BaSn$_3$O$_4$ [P$\bar{6}$2c], F$_\text{i}$ center
functional: the study of a defect (r²SCAN, against HSE06's band edges, with one trapped carrier's self-interaction removed)
defect formation energy E$_f$ (E$_F$ at midgap, most favorable chemical potentials): 1.66 eV
midgap interstitial formation energy E$_{form}$ relative to the elemental phase: -2.67 eV